Computed values

Na2RuOsO6 (space group #14) by r2SCAN meta-GGA -> mean Bader basin volume (Na) 7.4 Å³, mean Bader basin volume (Ru) 10.1 Å³, mean Bader basin volume (Os) 10.3 Å³, mean Bader basin volume (O) 12.0 Å³
perovskite rubidium calcium hydride by r2SCAN meta-GGA -> lowest optical phonon at the zone centre (negative if imaginary) 105.9 cm⁻¹
Pb2Cd2S3Te (space group #8) by DFT (PBEsol) -> elastic Debye temperature 183.9 K
BaAl4Se7 (space group #7) by r²SCAN and r²SCAN+rVV10 (remark: signs depend on the cell's orientation) -> electrons' part of the Pockels coefficient (r33) -1.59 pm/V, electrons' part of the Pockels coefficient (r53) -0.50 pm/V, electrons' part of the Pockels coefficient (r13) 0.80 pm/V, electrons' part of the Pockels coefficient (r42) 0.90 pm/V, electrons' part of the Pockels coefficient (r51) 0.82 pm/V, electrons' part of the Pockels coefficient (r23) 0.90 pm/V
ScIrO4 (space group #13), double counting: following, bands: r2scan, kelvin: 600 by r²SCAN+DMFT at 600 K -> magnetic ions' share of the states at the poorer edge of the gap by DMFT, taken as 0 if there is no gap or a wide band sets it 0.00 %
4H-silicon carbide (space group #186), Sc_Si-V_Si by HSE06 hybrid DFT (remark: Sc_Si–v_Si(-3) can rearrange into a lower defect; Sc_Si–v_Si can rearrange into a lower defect; v_Si can rearrange into a lower defect) -> binding energy (positive if they attract) (Sc_Si(-1) + v_Si(-2) → Sc_Si–v_Si(-3)) -0.63 eV
Ag2CdSiTe3S (space group #8) by HSE06+SOC -> undoped conductivity over relaxation time (best conducting, 600 K) 7.6e-05 ×10¹⁸ per Ω m s, undoped conductivity over relaxation time (best conducting, 900 K) 0.0061 ×10¹⁸ per Ω m s, undoped conductivity over relaxation time (second, 600 K) 5.6e-05 ×10¹⁸ per Ω m s, undoped conductivity over relaxation time (second, 900 K) 0.0042 ×10¹⁸ per Ω m s, undoped conductivity over relaxation time (third, 600 K) 4.8e-05 ×10¹⁸ per Ω m s, undoped conductivity over relaxation time (third, 900 K) 0.0037 ×10¹⁸ per Ω m s
amorphous Nd2O3 on 3C-SiC by r²SCAN with hybrid band edges (remark: a learned potential made the glass; this method failed its lab check; 4f levels left out) -> electron barrier 2.502 eV, hole barrier 0.229 eV